compound & symmetry & case & theory & remark & result & lab value \\
\hline
W$_{6}$Mo$_{5}$Cr & P$\bar{1}$ & - & DFT (r2SCAN) & - & cell volume per atom 15.5 Å^3/atom & - \\
Pb3P2S8 & P213 & (110) surface, ending in half a plane of Pb2S4 over S, from the bulk band edges & hybrid DFT (HSE06) & - & VBM depth below vacuum 6.39 eV & - \\
Ca5VO6 & C2/m & (10-1) surface, ending in Ca5VO6 over Ca5VO6 & r2SCAN+U & - & change in distance of the outermost O atoms from the slab midplane on relaxation -0.05 Å; change in distance of the outermost Ca atoms from the slab midplane on relaxation 0.00 Å; change in distance of the outermost V atoms from the slab midplane on relaxation -0.19 Å & - \\
La3Al4Sn2 & C2/m & - & DFT (r2SCAN) & - & total DOS at the Fermi energy calculated with SOC 0.35 per eV per atom & - \\
CrNiAl12 & Amm2 & - & DFT (r2SCAN) & - & number of electrons in occupied 3d states per Cr atom 5.7; barycentre of the filled part of the Cr 3d band referenced to the Fermi energy -1.73 eV; number of electrons in occupied 3d states per Ni atom 8.9; barycentre of the filled part of the Ni 3d band referenced to the Fermi energy -3.06 eV; number of electrons in occupied 3p states per Al atom 2.1; barycentre of the filled part of the Al 3p band referenced to the Fermi energy -4.44 eV & - \\
ordered Ca$_{2}$Cu$_{4}$Si$_{0.5}$Ge$_{0.5}$As$_{3}$ & I$\bar{4}$2m & - & OFR2 & - & density of states within about 0.4 eV of the Fermi energy 0.281 states/eV per atom & - \\
CoGaCrO4 & P4122 & at 600 K & r2SCAN+U & - & phonon frequency below which 50% of the heat is carried for a grain size of 100 nm 90 cm-1; phonon frequency below which 90% of the heat is carried for a grain size of 100 nm 187 cm-1 & - \\
Tl$_{3}$TbTm$_{2}$Se$_{6}$ & C2/m & - & hybrid DFT (HSE06) & 4f levels left out & calculated band-gap energy 1.64 eV & - \\
Ca$_{5}$FeSi$_{6}$O$_{18}$ & P$\bar{1}$ & - & r2SCAN+U & - & effective mass of electrons at an angle of 9° to the normal of the ab plane 1.5 m0; electron effective mass at 3° from the a axis 1.6 m0; electron effective mass at 4° from the normal to the ac plane 2.2 m0 & - \\
Sb$_{2}$SiTe$_{4}$ & R$\bar{3}$m & - & HSE06 + spin-orbit coupling & - & intrinsic electrical conductivity in the a direction divided by the relaxation time at 600 K 0.99 ×10¹⁸ per Ω m s; intrinsic electrical conductivity in the a direction divided by the relaxation time at 900 K 3.9 ×10¹⁸ per Ω m s; σ$_{c}$/τ (undoped, 300 K) 0.0079 ×10¹⁸ per Ω m s; σ$_{c}$/τ (undoped, 600 K) 0.26 ×10¹⁸ per Ω m s; σ$_{c}$/τ (undoped, 900 K) 1.5 ×10¹⁸ per Ω m s & - \\
BaTa$_{4}$O$_{11}$ & P6$_{3}$22 & - & DFT (r2SCAN) & - & cell volume per atom 13.5 Å^3/atom & - \\
Cu$_{2}$AlBSe$_{4}$ (101) & I$\bar{4}$ & Se termination above B, Se and Al, from the bulk band edges & DFT (r2SCAN) & - & E$_{vac}$ − E$_{CBM}$ 3.54 eV & - \\
ordered NaIn$_{0.5}$Ga$_{0.5}$Se$_{2}$ & I$\bar{4}$ & - & AK13 & - & reciprocal of the direction-averaged inverse hole effective mass 1.073 m0 & - \\
Al$_{6}$P$_{3}$AsSb$_{2}$ & P3m1 & in the Ga$_{6}$P$_{3}$AsSb$_{2}$ lattice & hybrid DFT (HSE06) & - & calculated direct band gap 1.308 eV & - \\
Pa$_{2}$Fe$_{3}$Co & Cmcm & wavelength: 633, thickness: 10 & r2SCAN, for the best-conducting or the mean polarisation & above a zero of ε1 at 0.30 eV that is too damped to count & lowest plasmon resonance energy (max-conductivity or avg. polarization) 15.73 eV & - \\
CdAl$_{2}$Te$_{2}$Se$_{2}$ & P1 & - & r2SCAN+rVV10 & - & electron effective mass at 12° from [1$\bar{1}$0] 0.18 m0; electron effective mass at 12° from [110] 0.19 m0; effective mass of electrons at an angle of 6° to the normal of the ab plane 0.42 m0 & - \\
CrWP8 & C2 & - & DFT-PBEsol & - & density of states within about 0.2 eV of the Fermi energy 0.157 states/eV per atom & - \\
Ga$_{2}$Al$_{5}$P$_{7}$ & R3m & uniaxial [11$\bar{2}$0] strain of -2% & hybrid DFT (HSE06) & - & lattice parameter a 3.865 Å; length of lattice vector c 66.51 Å; ρ 2.883 g/cm3; average distance from each atom to its closest neighbor 2.352 Å; shortest center-to-vertex distance in the P coordination polyhedron 2.351 Å; maximum distance from P to its first-shell neighbors 2.369 Å & - \\
AgBF4 & Pnma & - & DFT (r2SCAN) & - & ratio of bulk modulus to shear modulus 3.70; longitudinal speed of sound 3.55 km s⁻¹; shear sound velocity 1.58 km s⁻¹; average sound velocity 1.78 km s⁻¹; Debye temperature T$_{D}$ 234 K; minimum lattice thermal conductivity κ$_{min}$ 0.72 W/(m K) & - \\
BaLu2MnO5 & Pnma & - & r2SCAN+U & - & ρ 8.44 g/cm3; decomposition energy ΔE$_{d}$ (compound minus competing phases) 23 meV atom⁻¹ & - \\
PdZn$_{2}$In & Cmcm & - & DFT (r2SCAN) & - & reflectance at a wavelength of 450 nm 61 %; reflectance at a wavelength of 550 nm 66 %; reflectance at a wavelength of 633 nm 66 %; reflectance at a wavelength of 650 nm 68 % & - \\
Sc$_{3}$Zr$_{3}$Si$_{2}$P$_{4}$S$_{24}$Cl & P1 & - & r2SCAN+rVV10 & - & rigidity modulus 10 GPa; elastic modulus 26 GPa & - \\
Mn$_{3}$Rh & Pm$\bar{3}$m & - & MACE-MPA-0 (machine-learned potential) & without LO-TO splitting & highest Γ-point phonon frequency 179 cm-1 & - \\
YAuOS & Cmme & - & DFT-PBEsol & - & B$_{0}$ 97 GPa & - \\
Ag3Pt5 & Amm2 & - & DFT-PBEsol & without LO-TO splitting & highest Γ-point phonon frequency 206 cm-1 & - \\
ScHf2Sb & Cmcm & - & r2SCAN+rVV10 & - & elongation of the equilibrium crystal shape 1; flatness of the equilibrium crystal shape 1.43; area fraction of the dominant facet family in the Wulff shape 37 %; mean specific surface energy of the Wulff polyhedron 1.527 J/m^2; E$_{form}$ (5 nm NP) -0.328 eV atom⁻¹; Wulff shape sphericity Ψ 0.91 & - \\
ordered AgInSe$_{0.5}$S$_{1.5}$ & C2 & N replacing Se (N$_\text{Se}$), in the growth environment that most promotes this defect & r2SCAN+rVV10 with HSE06 band edges & - & formation energy (charge +1, Fermi level at VBM) 4.43 eV; formation energy (charge 0, Fermi level at VBM) 3.63 eV; formation energy (charge -1, Fermi level at VBM) 4.25 eV & - \\
Mn$_{3}$O$_{4}$F$_{2}$ & P1 & - & hybrid DFT (HSE06) & - & calculated band-gap energy 1.42 eV & - \\
MnFe$_{3}$Rh$_{4}$ & P4/mmm & - & DFT (r2SCAN) & - & bare Drude plasma energy 4.96 eV; solar absorptance of an opaque sample 42 %; fraction of daylight transmitted by a 10-nm-thick film 13 %; width of the photon-energy range with hyperbolic dispersion 0.00 eV; mean ε2 over 800–2500 nm (interband only, no Drude term) 19 & - \\
SrBiO$_{3}$ & P2$_{1}$/c & - & HSEsol & - & calculated direct band gap 2.29 eV; ρ 7.64 g/cm3; decomposition energy ΔE$_{d}$ (compound minus competing phases) 0 meV atom⁻¹ & - \\
CaO & Pm-3m & (310) surface & DFT (r2SCAN) & perhaps lowered by a distortion & surface energy per unit area 0.60 J/m^2 & CaO (Fm-3m): mean surface energy 1.31 J/m² (heat of solution) \\
amorphous In$_{2}$O$_{3}$-SnO$_{2}$-Al$_{2}$O$_{3}$ (molar ratio 70.5:21.4:8) & - & - & r2SCAN+rVV10 & a learned potential made the glass & mass density 6.610 g/cm3; Young's modulus E 107.513 GPa; avg. CN of cations 5.624; mean bond distance 2.124 Å; ΔE$_{form}$ -1.904 eV atom⁻¹ & - \\